| Formula | Method | Remark | Cahill-Pohl minimum thermal conductivity at 300 K [W/(m K)] | Cahill-Pohl minimum thermal conductivity at high temperature [W/(m K)] | Longitudinal speed of sound [km/s] | Transverse speed of sound [km/s] |
|---|---|---|---|---|---|---|
| amorphous silicon-carbon-oxygen (14 at.% Si, 76 at.% C and 10 at.% O, mass density 2.637 g cm⁻³) | r2SCAN+rVV10 | a learned potential made the glass | 1.8 | 3.1 | 11.1 | 6.58 |